Formula & Symmetry & Case & Method & Remark & Result \\
\hline
ordered Mg$_{0.25}$Hg$_{0.75}$Se & I-42m & positive charge carriers (holes) & HSE06+SOC & - & Seebeck coefficient at 900 K (doping 1e+18 per cm³) 228 μV/K; Seebeck coefficient at 900 K (doping 1e+19 per cm³) 470 μV/K; Seebeck coefficient at 900 K (doping 1e+20 per cm³) 285 μV/K; Seebeck coefficient at 900 K (doping 1e+21 per cm³) 129 μV/K \\
ZrSnF6 & P2/c & electrons & r2SCAN+SOC & - & Seebeck coefficient at 900 K (doping 1e+18 per cm³) -735 μV/K; Seebeck coefficient at 900 K (doping 1e+19 per cm³) -536 μV/K; Seebeck coefficient at 900 K (doping 1e+20 per cm³) -339 μV/K; Seebeck coefficient at 900 K (doping 1e+21 per cm³) -150 μV/K \\
ZrRh$_3$B & Pm-3m & conduction electrons & r2SCAN+SOC & The undoped crystal's own electrons and holes change the coefficient by 10 μV/K or more up to 10²⁰ per cm³ at 300 K, up to 10²⁰ at 600 K and up to 10²⁰ at 900 K, and the second set's often at heavier doping and lower temperature too. Those values, of which some even have their sign reversed, hang on the overlap, and on giving electrons and holes the same relaxation time. r2SCAN can close a real gap. HSE06 gives these bands no gap & Seebeck coefficient at 900 K (doping 1e+18 per cm³) 5 μV/K; Seebeck coefficient at 900 K (doping 1e+19 per cm³) 3 μV/K; Seebeck coefficient at 900 K (doping 1e+20 per cm³) -18 μV/K; Seebeck coefficient at 900 K (doping 1e+21 per cm³) -68 μV/K \\
ZnSnP2 & P-4m2 & electrons & r2SCAN+SOC & The undoped crystal's own electrons and holes change the coefficient by 10 μV/K or more up to 10¹⁸ per cm³ at 900 K, and the second set's often at heavier doping and lower temperature too. Those values hang on the gap, and on giving electrons and holes the same relaxation time. r2SCAN usually makes a gap too narrow. HSE06 gives these bands a gap of 1.27 eV & Seebeck coefficient at 900 K (doping 1e+18 per cm³) -473 μV/K; Seebeck coefficient at 900 K (doping 1e+19 per cm³) -325 μV/K; Seebeck coefficient at 900 K (doping 1e+20 per cm³) -159 μV/K \\
alpha-NdB$_3$O$_6$ & - & conduction electrons & r2SCAN+SOC & - & Seebeck coefficient at 900 K (doping 1e+18 per cm³) -798 μV/K; Seebeck coefficient at 900 K (doping 1e+19 per cm³) -600 μV/K; Seebeck coefficient at 900 K (doping 1e+20 per cm³) -401 μV/K; Seebeck coefficient at 900 K (doping 1e+21 per cm³) -202 μV/K \\
K$_2$PdF$_6$ & P-3m1 & positive charge carriers (holes) & HSE06+SOC & The holes are so heavy that they may hop rather than move in bands, which the calculation assumes & Seebeck coefficient at 900 K (doping 1e+18 per cm³) 863 μV/K; Seebeck coefficient at 900 K (doping 1e+19 per cm³) 664 μV/K; Seebeck coefficient at 900 K (doping 1e+20 per cm³) 466 μV/K; Seebeck coefficient at 900 K (doping 1e+21 per cm³) 266 μV/K \\
Ba$_2$CaUO$_6$ & P2$_1$/c & conduction electrons & r2SCAN+SOC & The undoped crystal's own electrons and holes change the coefficient by 10 μV/K or more up to 10¹⁸ per cm³ at 900 K, and the second set's often at heavier doping and lower temperature too. Those values hang on the gap, and on giving electrons and holes the same relaxation time. r2SCAN usually makes a gap too narrow. HSE06 gives these bands a gap of 3.81 eV; The electrons are so heavy that they may hop rather than move in bands, which the calculation assumes & Seebeck coefficient at 900 K (doping 1e+18 per cm³) -814 μV/K; Seebeck coefficient at 900 K (doping 1e+19 per cm³) -615 μV/K; Seebeck coefficient at 900 K (doping 1e+20 per cm³) -416 μV/K; Seebeck coefficient at 900 K (doping 1e+21 per cm³) -211 μV/K \\
Y$_2$ZnPtO$_6$ & P2$_1$/c & positive charge carriers (holes) & HSE06+SOC & - & Seebeck coefficient at 900 K (doping 1e+18 per cm³) 757 μV/K; Seebeck coefficient at 900 K (doping 1e+19 per cm³) 559 μV/K; Seebeck coefficient at 900 K (doping 1e+20 per cm³) 361 μV/K; Seebeck coefficient at 900 K (doping 1e+21 per cm³) 168 μV/K \\
pyrochlore Y$_2$Ti$_2$O$_7$ & Fd-3m & conduction electrons & HSE06+SOC & - & Seebeck coefficient at 900 K (doping 1e+18 per cm³) -793 μV/K; Seebeck coefficient at 900 K (doping 1e+19 per cm³) -595 μV/K; Seebeck coefficient at 900 K (doping 1e+20 per cm³) -399 μV/K; Seebeck coefficient at 900 K (doping 1e+21 per cm³) -222 μV/K \\
Se$_2$S & P1 & positive charge carriers (holes) & HSE06+SOC & - & Seebeck coefficient at 900 K (doping 1e+18 per cm³) 772 μV/K; Seebeck coefficient at 900 K (doping 1e+19 per cm³) 574 μV/K; Seebeck coefficient at 900 K (doping 1e+20 per cm³) 376 μV/K; Seebeck coefficient at 900 K (doping 1e+21 per cm³) 186 μV/K \\
HgSbAs & R3m & conduction electrons & HSE06+SOC & - & Seebeck coefficient at 900 K (doping 1e+18 per cm³) -45 μV/K; Seebeck coefficient at 900 K (doping 1e+19 per cm³) -45 μV/K; Seebeck coefficient at 900 K (doping 1e+20 per cm³) -47 μV/K; Seebeck coefficient at 900 K (doping 1e+21 per cm³) -51 μV/K \\
B2 BaTe & - & conduction electrons & r2SCAN+SOC & The undoped crystal's own electrons and holes change the coefficient by 10 μV/K or more up to 10¹⁸ per cm³ at 900 K, and the second set's often at heavier doping and lower temperature too. Those values hang on the gap, and on giving electrons and holes the same relaxation time. r2SCAN usually makes a gap too narrow. HSE06 gives these bands a gap of 1.42 eV & Seebeck coefficient at 900 K (doping 1e+18 per cm³) -595 μV/K; Seebeck coefficient at 900 K (doping 1e+19 per cm³) -412 μV/K; Seebeck coefficient at 900 K (doping 1e+20 per cm³) -224 μV/K; Seebeck coefficient at 900 K (doping 1e+21 per cm³) -98 μV/K \\
YAgP$_2$S$_6$ & P-31c & positive charge carriers (holes) & r2SCAN+SOC & - & Seebeck coefficient at 900 K (doping 1e+18 per cm³) 819 μV/K; Seebeck coefficient at 900 K (doping 1e+19 per cm³) 620 μV/K; Seebeck coefficient at 900 K (doping 1e+20 per cm³) 422 μV/K; Seebeck coefficient at 900 K (doping 1e+21 per cm³) 225 μV/K \\
Ba$_3$TiO$_5$ & I4/mcm & conduction electrons & r2SCAN+SOC & - & Seebeck coefficient at 900 K (doping 1e+18 per cm³) -747 μV/K; Seebeck coefficient at 900 K (doping 1e+19 per cm³) -549 μV/K; Seebeck coefficient at 900 K (doping 1e+20 per cm³) -351 μV/K; Seebeck coefficient at 900 K (doping 1e+21 per cm³) -152 μV/K \\
La4N2Te2Se & C2/m & electrons & HSE06+SOC & - & Seebeck coefficient at 900 K (doping 1e+18 per cm³) -654 μV/K; Seebeck coefficient at 900 K (doping 1e+19 per cm³) -471 μV/K; Seebeck coefficient at 900 K (doping 1e+20 per cm³) -273 μV/K; Seebeck coefficient at 900 K (doping 1e+21 per cm³) -78 μV/K \\
SrYAgSe$_3$ & Cmcm & positive charge carriers (holes) & r2SCAN+SOC & - & Seebeck coefficient at 900 K (doping 1e+18 per cm³) 655 μV/K; Seebeck coefficient at 900 K (doping 1e+19 per cm³) 458 μV/K; Seebeck coefficient at 900 K (doping 1e+20 per cm³) 268 μV/K; Seebeck coefficient at 900 K (doping 1e+21 per cm³) 112 μV/K \\
Al$_3$O$_3$N & R-3m & positive charge carriers (holes) & HSE06+SOC & - & Seebeck coefficient at 900 K (doping 1e+18 per cm³) 863 μV/K; Seebeck coefficient at 900 K (doping 1e+19 per cm³) 665 μV/K; Seebeck coefficient at 900 K (doping 1e+20 per cm³) 467 μV/K; Seebeck coefficient at 900 K (doping 1e+21 per cm³) 273 μV/K \\
Ga$_5$P$_3$Se$_3$ & Pmm2 & positive charge carriers (holes) & r2SCAN+SOC & The undoped crystal's own electrons and holes change the coefficient by 10 μV/K or more up to 10¹⁸ per cm³ at 900 K, and the second set's often at heavier doping and lower temperature too. Those values hang on the gap, and on giving electrons and holes the same relaxation time. r2SCAN usually makes a gap too narrow. HSE06 gives these bands a gap of 1.58 eV & Seebeck coefficient at 900 K (doping 1e+18 per cm³) 603 μV/K; Seebeck coefficient at 900 K (doping 1e+19 per cm³) 435 μV/K; Seebeck coefficient at 900 K (doping 1e+20 per cm³) 239 μV/K; Seebeck coefficient at 900 K (doping 1e+21 per cm³) 65 μV/K \\
YTa$_3$N$_6$ & P2$_1$/m & conduction electrons & r2SCAN+SOC & The undoped crystal's own electrons and holes change the coefficient by 10 μV/K or more up to 10¹⁸ per cm³ at 900 K, and the second set's often at heavier doping and lower temperature too. Those values hang on the gap, and on giving electrons and holes the same relaxation time. r2SCAN usually makes a gap too narrow. HSE06 gives these bands a gap of 1.29 eV & Seebeck coefficient at 900 K (doping 1e+18 per cm³) -326 μV/K; Seebeck coefficient at 900 K (doping 1e+19 per cm³) -410 μV/K; Seebeck coefficient at 900 K (doping 1e+20 per cm³) -225 μV/K; Seebeck coefficient at 900 K (doping 1e+21 per cm³) -55 μV/K \\
NaBaBO3 & C2/m & electrons & r2SCAN+SOC & - & Seebeck coefficient at 900 K (doping 1e+18 per cm³) -575 μV/K; Seebeck coefficient at 900 K (doping 1e+19 per cm³) -378 μV/K; Seebeck coefficient at 900 K (doping 1e+20 per cm³) -190 μV/K; Seebeck coefficient at 900 K (doping 1e+21 per cm³) -57 μV/K \\
Li$_{16}$Ta$_2$ON$_8$ & R-3 & conduction electrons & HSE06+SOC & - & Seebeck coefficient at 900 K (doping 1e+18 per cm³) -687 μV/K; Seebeck coefficient at 900 K (doping 1e+19 per cm³) -489 μV/K; Seebeck coefficient at 900 K (doping 1e+20 per cm³) -292 μV/K; Seebeck coefficient at 900 K (doping 1e+21 per cm³) -110 μV/K \\
RuAsTe & P2$_1$/c & positive charge carriers (holes) & r2SCAN+SOC & The undoped crystal's own electrons and holes change the coefficient by 10 μV/K or more up to 10¹⁹ per cm³ at 900 K, and the second set's often at heavier doping and lower temperature too. Those values hang on the gap, and on giving electrons and holes the same relaxation time. r2SCAN usually makes a gap too narrow. HSE06 gives these bands a gap of 1.60 eV & Seebeck coefficient at 900 K (doping 1e+18 per cm³) 312 μV/K; Seebeck coefficient at 900 K (doping 1e+19 per cm³) 585 μV/K; Seebeck coefficient at 900 K (doping 1e+20 per cm³) 397 μV/K; Seebeck coefficient at 900 K (doping 1e+21 per cm³) 207 μV/K \\
Bi7Ta3O18 & P1 & electrons & r2SCAN+SOC & - & Seebeck coefficient at 900 K (doping 1e+18 per cm³) -671 μV/K; Seebeck coefficient at 900 K (doping 1e+19 per cm³) -473 μV/K; Seebeck coefficient at 900 K (doping 1e+20 per cm³) -276 μV/K; Seebeck coefficient at 900 K (doping 1e+21 per cm³) -91 μV/K \\
MgP$_4$ & P2$_1$/c & positive charge carriers (holes) & r2SCAN+SOC & The undoped crystal's own electrons and holes change the coefficient by 10 μV/K or more up to 10¹⁹ per cm³ at 900 K, and the second set's often at heavier doping and lower temperature too. Those values hang on the gap, and on giving electrons and holes the same relaxation time. r2SCAN usually makes a gap too narrow. HSE06 gives these bands a gap of 1.20 eV & Seebeck coefficient at 900 K (doping 1e+18 per cm³) 247 μV/K; Seebeck coefficient at 900 K (doping 1e+19 per cm³) 483 μV/K; Seebeck coefficient at 900 K (doping 1e+20 per cm³) 306 μV/K; Seebeck coefficient at 900 K (doping 1e+21 per cm³) 129 μV/K \\